DFT results

Crystal & Symmetry & Functional & Result \\
\hline
Cd2Ti2SnO8 & C2/m & PBEsol & cell volume 324.9 Å³; number of atoms in the cell 26 \\
MnSO4 & Cmcm & r2SCAN+D4 & cell volume V (Z = 4) 285.1 Å³ \\
BiIMgS₂ & #12 & PET-MAD-S 1.6 (machine-learned potential) & cell volume V (20 atoms) 521.8 Å³ \\
Br₆GeTlY & #149 & r2SCAN+SOC & conventional cell volume (9 atoms) 324.5 Å³ \\
HfN₆Ta₃Ti₂ & #25 & CHGNet 0.3.0 (machine-learned potential) & unit cell volume (12 atoms) 126.8 Å³ \\
rhombohedral TiF3 & R-3c & PBE & unit cell volume (hexagonal axes) 368.4 Å³; number of formula units Z 6 \\
ruthenium monoaluminide & #38 & r²SCAN & conventional cell volume 183.5 Å³; number of formula units Z 6 \\
HfGaAl & P4/nmm & PBEsol & unit cell volume (6 atoms) 102.8 Å³; volume per atom 17.13 Å³ \\
Bi₂NiO₆ & #136 & HSE06 & cell volume 223.9 Å³; number of atoms in the cell 18 \\
GeO₆PbSi & #3 & SevenNet-l3i5 (machine-learned potential) & unit-cell volume (9 atoms) 165.1 Å³; volume per atom 18.34 Å³ \\
B₄InP₄Sb & #82 & rSCAN & volume of the conventional unit cell (20 atoms) 299.7 Å³ \\
BaS₁₆V₁₀ & #2 & r²SCAN & unit cell volume 506.5 Å³; number of formula units Z 1 \\
GePb₇Te₈ & #225 & r2SCAN+rVV10 & cell volume 2134 Å³; number of formula units Z 4; volume per atom 33.35 Å³ \\
Al₂BeGeO₆ & #62 & r²SCAN & cell volume (Z = 4) 338.8 Å³ \\
Ir₂La₈Rh₃ & #12 & r²SCAN & cell volume 821.6 Å³; number of formula units Z 2 \\
platinum monosilicide & #198 & r²SCAN & cell volume (Z = 4) 120.1 Å³; volume per atom 15.01 Å³ \\
As₄HfNi₄ & #6 & r2SCAN+rVV10 & volume of the conventional unit cell (Z = 8) 1034 Å³ \\
Ag₂BrCl₄Cu₃ & #160 & PET-OMat-S (machine-learned potential) & unit cell volume (hexagonal axes, Z = 3) 685.3 Å³ \\
Heusler Cu2HfAl & Fm-3m & r²SCAN & cell volume V 233.8 Å³; number of atoms in the cell 16 \\
AsCdClHg & #156 & PBE+D3(BJ) & cell volume (Z = 1) 119.8 Å³; volume per atom 29.94 Å³ \\
GaLuO₃ & #161 & r²SCAN & cell volume V (hexagonal axes) 334.8 Å³; number of formula units Z 6 \\
anhydrite (CaSO4) & Cmcm & r²SCAN & cell volume (24 atoms) 304.6 Å³ \\
Au₂Nb & #191 & r2SCAN-L & cell volume V (3 atoms) 52.71 Å³ \\
Ga2Al3P3Sb2 & R3m & PBEsol & conventional cell volume (hexagonal axes, 30 atoms) 706.1 Å³ \\
HfO₆Sr₂Zr & #225 & PBEsol & volume of the unit cell 559.2 Å³; number of formula units Z 4; volume per atom 13.98 Å³ \\
lithium metaantimonate & #161 & r²SCAN & unit cell volume (hexagonal axes) 306.9 Å³; number of formula units Z 6 \\
nickel(III) oxide hydroxide & #8 & r2SCAN+rVV10 & unit-cell volume 64.24 Å³; number of atoms in the cell 8 \\
Ca₂Ga₂GeO₇ & #35 & r²SCAN & conventional cell volume 651.4 Å³; number of atoms in the cell 48 \\
LaRbTe₃Zn & #63 & r2SCAN+rVV10 & volume of the unit cell (24 atoms) 869.5 Å³ \\
In₃Zr₅ & #65 & PBEsol & unit cell volume (16 atoms) 343.7 Å³ \\
Cd2InSbO2 & I4/mmm & PBEsol & unit cell volume (12 atoms) 221.1 Å³ \\
As₂CsCuK₂Rb & #160 & PBEsol & unit cell volume (hexagonal axes, Z = 3) 793.9 Å³ \\